Simulation summary

We ran r²SCAN on CaNi5As2 (Immm) and found that its computed E_gap is 0.00 eV. We ran HSE06 on C16H16HgN2O8S2 (P-1) and found that its computed E_gap is 3.71 eV. We ran HSE06 on BaNiScS3 (Cmcm) and found that its computed E_gap is 0.87 eV. When TiSnTe4 (P2221) is calculated with LDA, the computed E_gap is 0.00 eV. We ran revTPSS on YLuAl2O6 (P-3m1) (+1% uniaxial strain parallel to [1-100]) and found that its computed E_gap is 3.55 eV. We ran LDA on Ni4ZnAs3 (P-6m2) and found that its computed E_gap is 0.00 eV. When La2PdS3 (C2/c) is calculated with HSE06, the computed E_gap is 1.69 eV. When ScGe (Pnma) is calculated with r²SCAN, the computed E_gap is 0.00 eV. We ran GW (G0W0@r2SCAN) on Al4PAs3 (R3m) (P = 2 GPa) and found that its computed E_gap is 2.07 eV. We ran r²SCAN on VPd4Zn (P4/mmm) and found that its computed E_gap is 0.00 eV. We ran HSE03 on HfTi2N (Cmmm) and found that its computed E_gap is 0.00 eV. We ran r2SCAN-L on InGaCuO4 (R3m) and found that its computed E_gap is 0.00 eV. We ran HSE06 on Tl2TcCl2F4 (C2/m) and found that its computed E_gap is 3.44 eV. We ran HSE06 on Fe3(P2O7)2 (P2_1/c) and found that its computed E_gap is 1.51 eV. We ran r²SCAN on Y4Ga2O (P2_1/m) and found that its computed E_gap is 0.00 eV. We ran HSE06 on Rb3Cd2O4 (C2/m) and found that its computed E_gap is 0.20 eV. When Ba3CdTa2O9 (P-3m1) is calculated with LAK, the computed E_gap is 4.37 eV. When CaSiO3 (I4_1/a) is calculated with HSE06, the computed E_gap is 6.34 eV. When AuInTe2 (P-1) is calculated with HSE06, the computed E_gap is 0.74 eV. We ran mTASK on Hf2CrRh (P4/mmm) and found that its computed E_gap is 0.00 eV. When SrPb2CrF8 (P-1) is calculated with HSE06, the computed E_gap is 3.79 eV. When α-Sn (Fd-3m) is calculated with rev-vdW-DF2, the computed E_gap is 0.00 eV. As measured, it has a band gap of 0.0 eV (α, 0 K). We ran LDA on MgLaCuP2 (P3m1) (-1.6% equibiaxial strain in (11-20)) and found that its computed E_gap is 0.44 eV. When La2ThPuSe4 (P2/m) is calculated with HSE06, the computed E_gap is 0.00 eV. When CsScGe2Br8 (P-3) is calculated with HSE06, the computed E_gap is 3.45 eV. We ran HSE06 on InTa4Te6Se2 (Imm2) and found that its computed E_gap is 0.70 eV. When Ba3PtAs (P21/c) is calculated with HSE06, the computed E_gap is 0.00 eV. We ran HSE06 on Na3Au3Bi2 (R-3m) and found that its computed E_gap is 0.00 eV. When Na3Ca2EuBiSb2 (Amm2) is calculated with HSE06, the computed E_gap is 1.09 eV. We ran LDA on In2P2S2Te5Se (P1) (-0.5% uniaxial strain parallel to [010]) and found that its computed E_gap is 0.65 eV. We ran HSE06 on Fe3NiIr2 (Cmmm) and found that its computed E_gap is 0.00 eV. We ran HSE06 on K2CoO3 (Cmcm) and found that its computed E_gap is 2.30 eV.